[r2SCAN] Y2Sc4S9 (P-3c1): ΔE_hull = 52 meV/atom, cohesive energy (E_coh) = 5.62 eV per atom, D_calc = 3.17 g/cm^3
[r2SCAN] YBaON (Pca21, no. 29): ΔE_hull = 137 meV/atom, cohesive energy (E_coh) = 5.67 eV per atom, D_calc = 5.07 g/cm^3
[r²SCAN+rVV10] ZnCd2Te2Se (Cmc21, no. 36): ΔE_hull = 30 meV/atom, cohesive energy (E_coh) = 2.60 eV per atom, D_calc = 5.74 g/cm^3, formation enthalpy with spin-orbit coupling = -0.585 eV per atom
[r2SCAN] Ba3Ga3N5 (C2/c): ΔE_hull = 8 meV/atom, cohesive energy (E_coh) = 4.21 eV per atom, D_calc = 5.99 g/cm^3; vs measured: density 6.004 g/cm³ (monoclinic, calculated from X-ray cell)
[r²SCAN+rVV10] VCsS3 (P-1, no. 2): ΔE_hull = 13 meV/atom, cohesive energy (E_coh) = 4.18 eV per atom, D_calc = 3.46 g/cm^3
[r2SCAN] Ga2Nd4O9 (P21/c, no. 14) (remark: 4f levels left out): ΔE_hull = 14 meV/atom, D_calc = 6.10 g/cm^3
[r²SCAN+U] V2AuO6 (Ibam, no. 72): ΔE_hull = 107 meV/atom, D_calc = 4.92 g/cm^3, formation enthalpy with spin-orbit coupling = -1.726 eV per atom
[r2SCAN] Pb2TeO6 (P-31c): ΔE_hull = 0.0 meV/atom, cohesive energy (E_coh) = 3.90 eV per atom, D_calc = 7.67 g/cm^3, formation enthalpy with spin-orbit coupling = -1.054 eV per atom
[r²SCAN+rVV10] double perovskite ScNaCs2Cl6: ΔE_hull = 0.0 meV/atom, cohesive energy (E_coh) = 3.96 eV per atom, D_calc = 3.22 g/cm^3
[r2SCAN] Cu3TaTeSe3 (R3m): ΔE_hull = 0.0 meV/atom, cohesive energy (E_coh) = 4.22 eV per atom, D_calc = 6.45 g/cm^3, formation enthalpy with spin-orbit coupling = -0.528 eV per atom
[r2SCAN] Ti3MgLa2Ba2O12 (P-3, no. 147): ΔE_hull = 9 meV/atom, cohesive energy (E_coh) = 6.57 eV per atom, D_calc = 6.08 g/cm^3
[r²SCAN+rVV10] SnLiBr3 (Cmc21, no. 36): ΔE_hull = 44 meV/atom, cohesive energy (E_coh) = 3.06 eV per atom, D_calc = 3.88 g/cm^3, formation enthalpy with spin-orbit coupling = -1.142 eV per atom
[r2SCAN] MgScO(BO3) (Pnma): ΔE_hull = 0.0 meV/atom, cohesive energy (E_coh) = 6.55 eV per atom, D_calc = 3.35 g/cm^3; vs measured: density 3.325 g/cm³ (warwickite, X-ray diffraction)
[r2SCAN] NpPb2CsO6 (R3, no. 146): ΔE_hull = 119 meV/atom, cohesive energy (E_coh) = 4.76 eV per atom, D_calc = 7.18 g/cm^3, formation enthalpy with spin-orbit coupling = -1.970 eV per atom
[r²SCAN+rVV10] FeKSe2 (C2/c, no. 15): ΔE_hull = 0.0 meV/atom, cohesive energy (E_coh) = 3.72 eV per atom, D_calc = 3.88 g/cm^3
[r2SCAN] LaAuOS (P21): ΔE_hull = 87 meV/atom, cohesive energy (E_coh) = 5.41 eV per atom, D_calc = 6.58 g/cm^3, formation enthalpy with spin-orbit coupling = -2.117 eV per atom
[r2SCAN] Ac3CeRb3O8 (R-3m, no. 166): ΔE_hull = 34 meV/atom, cohesive energy (E_coh) = 5.56 eV per atom, D_calc = 6.07 g/cm^3, formation enthalpy with spin-orbit coupling = -2.924 eV per atom
[r²SCAN+rVV10] BeC4O4·4H2O (Cmcm, no. 63): ΔE_hull = 150 meV/atom, cohesive energy (E_coh) = 4.69 eV per atom, D_calc = 1.57 g/cm^3
[r2SCAN] VCe8S17 (C2/m, no. 12): ΔE_hull = 20 meV/atom, cohesive energy (E_coh) = 5.34 eV per atom, D_calc = 4.84 g/cm^3
[r²SCAN+rVV10] RhFr3Cl6 (C2/m, no. 12): ΔE_hull = 36 meV/atom, D_calc = 4.79 g/cm^3, formation enthalpy with spin-orbit coupling = -1.756 eV per atom
[r²SCAN+rVV10] BrF4·2HF (Pc): ΔE_hull = 69 meV/atom, cohesive energy (E_coh) = 2.51 eV per atom, D_calc = 2.90 g/cm^3
[r²SCAN+rVV10] Cs2SnSe2S (C2/m): ΔE_hull = 0.0 meV/atom, cohesive energy (E_coh) = 3.38 eV per atom, D_calc = 4.15 g/cm^3, formation enthalpy with spin-orbit coupling = -1.128 eV per atom
[r²SCAN+rVV10] Na2PuGeTe4 (P2/m): ΔE_hull = 75 meV/atom, cohesive energy (E_coh) = 3.37 eV per atom, D_calc = 5.94 g/cm^3, formation enthalpy with spin-orbit coupling = -0.865 eV per atom
[r²SCAN+U] CuPbF4 (I4/mcm, no. 140): ΔE_hull = 7 meV/atom, D_calc = 6.53 g/cm^3, formation enthalpy with spin-orbit coupling = -2.166 eV per atom